Simulation summary

Mg2SnN (P63/mmc) / r²SCAN / reflectance (450 nm) 59 % / reflectance (550 nm) 59 % / reflectance (633 nm) 63 % / reflectance (650 nm) 63 %
Pt-In compound PtIn (P6_3/mmc, No. 194) / r²SCAN / reflectance (450 nm) 47 % / reflectance (550 nm) 53 % / reflectance (633 nm) 57 % / reflectance (650 nm) 58 %
titanium iridium sulfide Ti3IrS6 (R-3, No. 148) / r²SCAN / reflectance (450 nm) 33 % / reflectance (550 nm) 34 % / reflectance (633 nm) 43 % / reflectance (650 nm) 43 %
platinum telluride PtTe (R-3m, No. 166) / r2SCAN+rVV10 / reflectance (450 nm) 57 % / reflectance (550 nm) 57 % / reflectance (633 nm) 55 % / reflectance (650 nm) 54 %
La2FePtN (P4/mmm) / r²SCAN / reflectance (450 nm) 42 % / reflectance (550 nm) 45 % / reflectance (633 nm) 45 % / reflectance (650 nm) 45 %
Y4CBi2 (I4/mmm, No. 139) / r2SCAN+rVV10 / reflectance (450 nm) 39 % / reflectance (550 nm) 32 % / reflectance (633 nm) 26 % / reflectance (650 nm) 25 %
Co-In-Sn compound Co3InSn5 (P6/mmm, No. 191) / r²SCAN / reflectance (450 nm) 61 % / reflectance (550 nm) 66 % / reflectance (633 nm) 67 % / reflectance (650 nm) 67 %
Sr3Zn2Ga2 (C2/m) / r²SCAN / reflectance (450 nm) 43 % / reflectance (550 nm) 51 % / reflectance (633 nm) 53 % / reflectance (650 nm) 53 %